CaPd$_3$Sb$_2$ [C2/m]
functional: r²SCAN
calcium electric field gradient (V$_{zz}$): 1.39 ×10²¹ V/m²
electric field gradient asymmetry η at the calcium nucleus: 0.47
Ca quadrupolar coupling constant C$_Q$ (absolute value): 1.37 MHz
highest-frequency Ca NQR line: 0.287 MHz

tetragonal MoO$_2$ (100)/hexagonal MoS$_2$ (0001)
functional: r2SCAN+rVV10
remark: this method failed a lab check: work of separation
work of separation per unit area: 0.289 J m-2

FeNi$_2$InN [P4/mmm]
functional: r²SCAN
C$_{abs}$/V of a small sphere in water (400–700 nm): 12 μm²/μm³
C$_{abs}$/V of a small sphere in water (700–1350 nm): 5.7 μm²/μm³

Al$_6$PAs$_5$ [Cm]
functional: PET-OMAD-S (machine-learned potential)
bulk modulus: 70 GPa

Y$_2$ZrTe$_4$ [C2/m]
functional: r2SCAN+rVV10
reflection dip wavelength λ$_{dip}$: 540 nm
dip reflectance: 30 %

Ti$_2$TaCu$_6$ [P6/mmm]
functional: EAM (force field)
second-order elastic constant C$_{44}$: 28.07 GPa
Hill-averaged Poisson ratio: 0.328
speed of sound (longitudinal, polycrystalline): 4.570 km s⁻¹
polycrystalline transverse sound velocity: 2.314 km s⁻¹
Debye temperature (elastic): 321.1 K

Rh$_7$Ga [Fm$\bar{3}$m]
functional: HSE
ΔE$_f$: -0.26 eV atom⁻¹

SrRh2B2 [Fddd], electrons
functional: r2SCAN + SOC
remark: The undoped crystal's own electrons and holes change the coefficient by 10 μV/K or more up to 10²¹ per cm³ at 300 K, up to 10²¹ at 600 K and up to 10²¹ at 900 K, and the second set's often at heavier doping and lower temperature too. Those values, of which some even have their sign reversed, hang on the overlap, and on giving electrons and holes the same relaxation time. r2SCAN can close a real gap. HSE06 gives these bands no gap
(PF/τ)_max (900 K): 0.020 ×10¹⁰ W/(m K² s)

NdCuW2O8 [P-1]
functional: r²SCAN
shortest W–O bond length: 1.77 Å
shortest Cu–O bond length: 1.83 Å
shortest Nd–O bond length: 2.38 Å

InSi$_3$C$_3$N [Pm]
functional: LDA
calculated minimum vertical band gap: 2.640 eV

NH4ScAs2O7 [P21/c], Mg on Sc's site, in equilibrium with the phases into which the crystal would decompose
functional: r2SCAN with HSE06 band edges
remark: further charges may be stable; The perfect crystal gains by a distortion that a defect or a carrier set off in another calculation, so it is probably unstable at 0 K, and these numbers are for the undistorted form
defect formation energy ΔH$_D$,q (q = +1, E$_F$ = E$_V$): 2.58 eV
defect formation energy ΔH$_D$,q (q = 0, E$_F$ = E$_V$): 2.39 eV
defect formation energy ΔH$_D$,q (q = -1, E$_F$ = E$_V$): 4.11 eV

CsMg4PAs2 [P4/mmm]
functional: GGA-PBEsol
remark: doubtful
direction-averaged optical dielectric constant: 7.439
directionally averaged long-wavelength refractive index: 2.728

K$_2$BaMnBr$_6$ [P2$_1$/c]
functional: r2SCAN+U+rVV10
μ$_{0M}$: 0.17 T

BaSrSn$_2$N$_4$ [P222$_1$], 2 + 2 superlattice
functional: GGA-PBEsol
electron effective mass m*: 0.25 m0

Mg3Cd3SeSTe4 [Cm], 2 + 2 superlattice
functional: HSE
calculated bandgap energy: 2.02 eV

Sr$_2$MgRhO$_5$ [Cmc2$_1$]
functional: HSE
max. abs. magnetic moment per Rh atom (within atomic spheres): 0.57 Bohr magnetons
max. abs. magnetic moment per O atom (within atomic spheres): 0.10 Bohr magnetons